DFT results

Ho5N6Y (space group C2/m) was studied in HSE06 (remark: 4f levels left out), where its theoretical least direct gap equals 1.39 eV.

C4H4N6O7 (space group P-1) was studied in r2SCAN+rVV10 shifted to the HSE06 gap, where its refractive index at 589 nm (at 49° from b) equals 1.65, its refractive index at 589 nm (at 8° from c) equals 1.68 and its refractive index at 589 nm (at 42° from a) equals 1.88.

BLaPd3 (space group Pm-3m) (on the lattice of YbPd3B) was studied in EV93, where its density of states within about 0.2 eV of the Fermi level equals 0.889 states/eV per atom.

Within r2SCAN, AgCuZn (space group Imm2) is found to have a unscreened plasma energy of free electrons of 8.94 eV, a least unscreened plasma energy over polarisations of 8.10 eV, a lowest plasmon of 10.20 eV, a plasmonic quality −ε1/ε2 at 633 nm of 6.0, a sunlight absorbed by an opaque piece of 14 % and a daylight through a 10 nm film of 53 %.

a pyrochlore Ge2O7Sc2(100) slab was studied in r2SCAN+rVV10, where its surface semilocal ionisation energy equals 6.78 eV and its surface semilocal electron affinity equals 2.51 eV.

BiCaO6Rh (space group P-31c) was studied in r2SCAN, where its states at the Fermi level equals 0.23 per eV per atom.

InMoO3 (space group P-1) was studied in r2SCAN, where its density equals 7.07 g/cm³, its energy above competing phases equals 144 meV/atom and its cohesive energy equals 5.05 eV/atom.

Within PET-OMat-S (machine-learned potential), GePtSn2Sr (space group I4mm) (on the lattice of SrNiSn2Ge) is found to have a shear modulus (Hill average) of 22.30 GPa, a Young's modulus (Hill average) of 61.56 GPa, an elastic constant C11 of 107.9 GPa, an elastic constant C12 of 69.93 GPa, an elastic constant C13 of 77.65 GPa and an elastic constant C33 of 106.6 GPa.

hexagonal WS2(0001) with a cubic NaCl(100) overlayer was studied in r2SCAN+rVV10, where its work of separation equals 0.244 J/m², its shortest distance across equals 3.47 Å and its interface dipole equals -0.0698 eV.

Within r2SCAN and r2SCAN+rVV10, Al2SrTe4 (space group P4/nbm) is found to have a highest polar longitudinal frequency of 370 cm-1.

Pt was studied in PBEsol with spin–orbit coupling, where its plasma energy equals 7.6 eV, its root mean square Fermi speed equals 0.44 ×10⁶ m/s, its states of both spins at Fermi level equals 1.72 per eV per atom, its electron phonon coupling lambda equals 0.46, its transport electron phonon coupling equals 0.48 and its phonon energy below which half of the transport coupling lies equals 13 meV. When it is measured, the plasma energy is 5.1 eV and the electron–phonon coupling constant is 0.6 (empirical, from tunnelling, Tc and specific heat).

AlCr4CuTe8 (space group F-43m) (at 600 K) was studied in r2SCAN+rVV10, where its cubic forces at classical thermal displacements percent of harmonic equals 27, its four phonon percent of heat carrying phonons scattering equals 12 and its tunnelling percent of conductivity equals 3.